Computed values

* NbHf2BiO8 (P1, No. 1): DFT-r2SCAN volume of the unit cell 150.2 Å³, number of atoms in the cell 12
* Ni4MoV (Pmmn, No. 59): DFT-r2SCAN volume of the unit cell 138.7 Å³, number of atoms in the cell 12, volume per atom 11.56 Å³
* ZrHfS4 (P2/m, No. 10): SevenNet-l3i5+D3(BJ) (machine-learned potential) unit cell volume 133.4 Å³, number of formula units Z 1
* TaBaNO2 (P4/mmm, No. 123): DFT-PBEsol cell volume V 68.20 Å³, number of atoms in the cell 5